Calculated properties

Crystal & Symmetry & Case & Method & Remark & Result \\
\hline
I4/mmm Pa(110) on Fm-3m PbSe(111) & - & - & r²SCAN+rVV10 & this method failed a lab check: work of separation & work of separation 1.66 J/m² \\
Hf$_3$Mn$_2$Pt & #123 & - & r²SCAN & - & states at the Fermi level per eV per atom of its element (Hf 5d) 0.14; states at the Fermi level per eV per atom of its element (Mn 3d) 0.58; states at the Fermi level per eV per atom of its element (Pt 5d) 0.079 \\
SrCu2Al2 & I4/mmm & - & r²SCAN & - & bulk modulus 66 GPa \\
SnGe$_5$Te$_7$ & #36 & - & r²SCAN+rVV10 & - & states at Fermi level with spin-orbit coupling 0.50 per eV per atom \\
ScTiGe & P-62m & - & r²SCAN & - & quadrupole coupling size (Ti) 9.94 MHz; highest NQR line (Ti) 2.13 MHz \\
Sb$_2$TeSe$_2$ & #62 & temperature: 600, bands: hse06, carriers: electrons, doping: 19 & AMSET without the carriers' screening of phonons (r²SCAN's bands fitted to HSE06's, with spin-orbit coupling) & - & Seebeck coefficient with 10¹⁹ electrons per cm³ at 600 K by AMSET -369 μV/K \\
1T-titanium diselenide & - & - & TM & - & density of states within about 0.2 eV of the Fermi level 0.275 states/eV per atom; mean Fermi velocity 3.393 10⁵ m/s \\
PtSn/6H-SiC(000$\bar{1}$) & - & - & r²SCAN with HSE06 band edges & this method failed its lab check & electron barrier 0.91 eV; hole barrier 2.00 eV \\
barium diselenide (BaSe$_2$) & #15 & electrons as charge carriers & HSE06 with spin–orbit coupling & - & Seebeck coefficient at 900 K (doping 1e+18 per cm³) -734 μV/K; Seebeck coefficient at 900 K (doping 1e+19 per cm³) -535 μV/K; Seebeck coefficient at 900 K (doping 1e+20 per cm³) -337 μV/K; Seebeck coefficient at 900 K (doping 1e+21 per cm³) -133 μV/K \\
Pt3Sn(111) on W-ended WC(0001) (tungsten carbide structure) & - & - & r²SCAN+rVV10 & this method failed its lab check & work of separation 4.80 J/m²; work of adhesion (at most twice the metal's surface energy) 3.42 J/m²; contact angle 0 degrees \\
amorphous La31Zr31Y20Ta18 oxide & - & - & r²SCAN+rVV10 & a learned potential made the glass & Cahill-Pohl minimum thermal conductivity at 300 K 0.87 W/(m K); Cahill-Pohl minimum thermal conductivity at high temperature 0.96 W/(m K); longitudinal speed of sound 4.98 km/s; transverse speed of sound 2.59 km/s \\
kesterite Ag$_2$ZnSnTe$_4$ & - & - & r²SCAN & - & density 5.87 g/cm³; energy above competing phases -11 meV/atom; cohesive energy 2.72 eV/atom \\
(011) Ba$_6$Ge$_5$N$_2$ surface & #59 & top layer Ge, then Ge and BaGe & r²SCAN & - & work function 2.96 eV \\
Na$_2$Pu$_2$O$_7$ & #12 & - & r²SCAN shifted to the HSE06 gap & - & refractive index at long wavelengths 2.23; electronic permittivity 4.98; refractive index at 589 nm 2.45; birefringence at long wavelengths 0.330; birefringence at 589 nm 0.769; onset of direct absorption at 1 per μm 1.87 eV \\
β-magnesium molybdate & - & electrons as charge carriers & r²SCAN with spin–orbit coupling & - & highest power factor over relaxation time (300 K) 6.5 ×10¹⁰ W/(m K² s); highest power factor over relaxation time (600 K) 9.5 ×10¹⁰ W/(m K² s); highest power factor over relaxation time (900 K) 10 ×10¹⁰ W/(m K² s) \\
COS & R3m & at 4.5 GPa & QSGW & - & theoretical band gap 7.97 eV \\
(101) CuCd$_2$GaTe$_4$ surface & #121 & top layer half a layer of Cu, then Te & r²SCAN+rVV10 & - & tensile surface stress averaged over directions 0.0 N/m \\
HfRh$_3$B & #221 & - & r²SCAN & - & states at the Fermi level per eV per atom of its element (Hf 5d) 0.001; states at the Fermi level per eV per atom of its element (Rh 4d) 0.033; states at the Fermi level per eV per atom of its element (B 2p) 0.001 \\
Ca$_2$RhPtZn & #44 & - & r²SCAN & - & mean Bader charge (Ca) 1.35 e; mean Bader charge (Rh) -1.20 e; mean Bader charge (Pt) -1.50 e; mean Bader charge (Zn) 0.00 e \\
V$_6$WGe & #200 & - & GGA-PBEsol & - & bulk modulus 208 GPa \\
MgCoCr$_4$O$_8$ & #216 & for T = 600 K & r²SCAN+U & - & frequency below which heat is carried (50%) 86 cm-1; frequency below which heat is carried (90%) 186 cm-1 \\
CuCo$_2$O$_4$H & #166 & - & r²SCAN+U & - & bulk modulus 216 GPa \\
SrGe$_2$Br$_5$Cl & #8 & - & r²SCAN & - & lowest optical phonon at the zone centre (negative if imaginary) -99.57 cm⁻¹; mean electronic relative permittivity 4.013; long-wavelength refractive index (mean over directions) 2.003 \\
Mn3Si & Pm-3n & - & GGA-PBEsol & - & lowest optical phonon at the zone centre (negative if imaginary) 169.5 cm⁻¹ \\